r2SCAN with HSE06 band edges gives S vacancy in Cu10Te4S13 (space group Cm) (site 4b at 0.37 0.37 0.52, in the growth that favours it most) (remark: further charges may be stable) a formation energy with Fermi level in mid gap of 0.95 eV.
r2SCAN predicts that Y6InSe3S2 (space group C2/m) has an elastic constant (C46) of -13.2 GPa.
r2SCAN+U shifted to the HSE06 gap gives NaFeInF6 (space group P42nm) a refractive index at long wavelengths of 1.48, an electronic permittivity of 2.18, a refractive index at 589 nm of 1.49, a birefringence at long wavelengths of 0.021, a birefringence at 589 nm of 0.024 and an onset of direct absorption at 1 per μm of 5.49 eV.
r2SCAN+rVV10 gives potassium mercury gold chloride (K2HgAuCl6) (space group C2/m) a Curie Weiss temperature of -110 K.
r2SCAN+rVV10 predicts that C5H4O3N2 (space group Cmc21) has a gap slope with pressure of -11.0 meV/GPa, a computed gap slope with log volume of 0.22 eV, a computed least direct gap slope with log volume of 0.70 eV and a hydrostatic bulk modulus of 20.4 GPa.
r2SCAN predicts that L12 ScPt3 has a reflectance (450 nm) of 61 %, a reflectance (550 nm) of 62 %, a reflectance (633 nm) of 53 % and a reflectance (650 nm) of 53 %.
r2SCAN predicts that Zn2AsN3 (space group Cmc21) has a shear modulus of 88 GPa and a Young's modulus of 226 GPa.
r2SCAN gives V2Mo3Ru intermetallic (space group I41/amd) a shear modulus of 115 GPa, a Young's modulus of 300 GPa, a Poisson ratio of 0.31, a density of 9.39 g/cm³, a hydrostatic bulk modulus of 259 GPa and a universal anisotropy index of 0.26.
r2SCAN+rVV10 predicts that the Sr3Sn2O7(100)/SrTiO3(100) interface has a work of separation of 2.98 J/m², a shortest distance across of 1.95 Å and an interface dipole of -2.69 eV.
r2SCAN gives K5In7 intermetallic (space group P4/mmm) a density of 3.17 g/cm³, an energy above competing phases of 92 meV/atom, a cohesive energy of 1.93 eV/atom and a states at Fermi level of 0.33 per eV per atom.
PBEsol gives Ru3Ir (space group Pmm2) (on the lattice of Ru3Ni) a computed band gap of 0.0 eV.
r2SCAN+rVV10 gives the Ru(0001)/NaNO3(0001) interface, lattice match 2 (remark: this method failed a lab check: work of separation) a work of separation of 0.905 J/m².